Simulation summary

* chalcopyrite GaCuSe2 (space group I-42d): DFT-r2SCAN energy spacing of the two uppermost valence bands 0.03 eV
* Np3LiCs2O12 (space group R-3m): DFT-r2SCAN energy spacing of the two uppermost valence bands 0.26 eV
* wurtzite AlSb (space group P63mc): r²SCAN+rVV10 energy spacing of the two uppermost valence bands 0.00 eV
* ordered Sr3Sb0.5P1.5 (space group P2_1/m): r²SCAN+rVV10 energy spacing of the two uppermost valence bands 0.02 eV